C14H15BrINO2 (space group P-1) / r2SCAN+rVV10 / average QTAIM charge of C 0.19 e / average QTAIM charge of H 0.07 e / average QTAIM charge of O -1.20 e / average QTAIM charge of N -1.36 e / average QTAIM charge of I 0.18 e / average QTAIM charge of Br -0.10 e